InAu4Si in P-1 was studied in r2SCAN meta-GGA, where its DOS at the Fermi level (SOC included) equals 0.27 per eV per atom.

Within r2SCAN meta-GGA, Ag2LaTeO6 in P2_1/c is found to have a DOS at the Fermi level (SOC included) of 0.22 per eV per atom.

La5Sb4S in Immm was studied in r2SCAN+rVV10, where its DOS at the Fermi level (SOC included) equals 0.28 per eV per atom.

HgAu4P10 in R3m was studied in r2SCAN meta-GGA, where its DOS at the Fermi level (SOC included) equals 0.43 per eV per atom.

Within r2SCAN meta-GGA, SnZnTi2 in I4/mmm is found to have a DOS at the Fermi level (SOC included) of 0.69 per eV per atom.

Within r2SCAN meta-GGA, CuPaSi in P6_3/mmc is found to have a DOS at the Fermi level (SOC included) of 0.42 per eV per atom.

Within r2SCAN meta-GGA, Ir2Ca2Ge2C in C2/m is found to have a DOS at the Fermi level (SOC included) of 0.44 per eV per atom.

PdAu3Zn8 in P1 was studied in r2SCAN meta-GGA, where its DOS at the Fermi level (SOC included) equals 0.26 per eV per atom.

Within r2SCAN+rVV10, Y6Si2PTe3 in C2/m is found to have a DOS at the Fermi level (SOC included) of 0.20 per eV per atom.

Rh5Te8 in P-3m1 was studied in r2SCAN meta-GGA, where its DOS at the Fermi level (SOC included) equals 0.67 per eV per atom.

Within r2SCAN meta-GGA, HfY5N6 in C2/m is found to have a DOS at the Fermi level (SOC included) of 0.12 per eV per atom and a cohesive energy per atom with spin-orbit coupling (SOC) of 6.58 eV/atom.

SnAuHo in P6_3mc was studied in r2SCAN meta-GGA, where its DOS at the Fermi level (SOC included) equals 0.12 per eV per atom.